DFT results

compound & space group & method & bulk modulus [GPa] \\
\hline
RhIrB & P21/m & DFT-r2SCAN & 264 \\
wurtzite-stannite Cu2CdGeS4 & Pmn21 & DFT-r2SCAN & 76 \\
Cs4Mn15S21 & C2/m & DFT-r2SCAN & 48 \\
Sr2Ti7O16 & R-3 & DFT-r2SCAN & 207 \\